| compound | space group | method | DOS at E_F [per eV per atom] |
|---|---|---|---|
| HfNiP | Pnma, no. 62 | DFT-r2SCAN | 0.44 |
| TiSiS | P4/nmm, no. 129 | DFT-r2SCAN | 0.22 |
| Hf4RhN2 | Cmcm, no. 63 | DFT-r2SCAN | 0.39 |
| Gd2Pt | Pnma, no. 62 | DFT-r2SCAN | 0.85 |
| CaCu4Al | Cmmm, no. 65 | DFT-r2SCAN | 0.46 |
| Sr2Pd12Sb7 | P-3 | DFT-r2SCAN | 0.48 |
| Y2ZrIr3 | P63/mmc, no. 194 | DFT-r2SCAN | 0.48 |
| La2NiPt6Ge | C2/m, no. 12 | DFT-r2SCAN | 0.40 |
| Ti2AuC | R-3m | DFT-r2SCAN | 0.77 |
| NbBe3 | R-3m, no. 166 | DFT-r2SCAN | 0.29 |
| Cu2AuSn | Ama2 | DFT-r2SCAN | 0.26 |
| ScRhAl2 | Cmcm, no. 63 | DFT-r2SCAN | 0.58 |